AuSbSe (C2/c, no. 15) by r2SCAN+rVV10 => electron DOS mass mde 0.80 m_e, conduction-band effective DOS at room temperature 1.8e+19 cm⁻³, E_CB2 − E_CB1 0.34 eV, hole effective mass mp* 0.35 m_e, hole DOS effective mass 0.71 m_e, valence-band effective DOS at room temperature 1.5e+19 cm⁻³
SnTlHF6 (P1, no. 1) by r2SCAN meta-GGA => electron DOS mass mde 0.83 m_e, conduction-band effective DOS at room temperature 1.9e+19 cm⁻³, E_CB2 − E_CB1 2.40 eV, hole effective mass mp* 4.0 m_e, hole DOS effective mass 8.3 m_e, valence-band effective DOS at room temperature 6e+20 cm⁻³
MnSr3N3 (Cmcm, no. 63) by r2SCAN meta-GGA => electron DOS mass mde 1.6 m_e, conduction-band effective DOS at room temperature 5.3e+19 cm⁻³, E(next same-spin CB) − E(lowest CB) 0.49 eV, hole effective mass mp* 1.3 m_e, hole DOS effective mass 2.6 m_e, valence-band effective DOS at room temperature 1.1e+20 cm⁻³
RbGe3TaO9 (P-6c2) by r2SCAN meta-GGA => electron DOS mass mde 0.60 m_e, conduction-band effective DOS at room temperature 1.2e+19 cm⁻³, E_CB2 − E_CB1 0.54 eV, hole effective mass mp* 3.5 m_e, hole DOS effective mass 8.6 m_e, valence-band effective DOS at room temperature 6.3e+20 cm⁻³
Cs6H5I (C2/m) by r2SCAN+rVV10 => electron DOS mass mde 2.2 m_e, conduction-band effective DOS at room temperature 8.1e+19 cm⁻³, E_CB2 − E_CB1 0.12 eV, hole effective mass mp* 2.5 m_e, hole DOS effective mass 4.0 m_e, valence-band effective DOS at room temperature 2e+20 cm⁻³
CuYPbTe3 (Cmcm, no. 63) by r2SCAN+rVV10 => electron DOS mass mde 1.2 m_e, conduction-band effective DOS at room temperature 3.2e+19 cm⁻³, E_CB2 − E_CB1 0.25 eV, hole effective mass mp* 0.56 m_e, hole DOS effective mass 0.80 m_e, valence-band effective DOS at room temperature 1.8e+19 cm⁻³
EuSbO4 (P21/c, no. 14) by r2SCAN meta-GGA => electron DOS mass mde 9.2 m_e, conduction-band effective DOS at room temperature 7e+20 cm⁻³, E(next same-spin CB) − E(lowest CB) 0.00 eV, absolute energy difference between the majority- and minority-spin conduction band edges 1.99 eV, hole effective mass mp* 6.5 m_e, hole DOS effective mass 6.5 m_e
Np2CsO7 (P2/m, no. 10) by r2SCAN meta-GGA => electron DOS mass mde 32 m_e, conduction-band effective DOS at room temperature 4.6e+21 cm⁻³, E(next same-spin CB) − E(lowest CB) 0.81 eV, hole DOS effective mass 34 m_e, valence-band effective DOS at room temperature 4.9e+21 cm⁻³, energy separation to the next valence band of the same spin 0.46 eV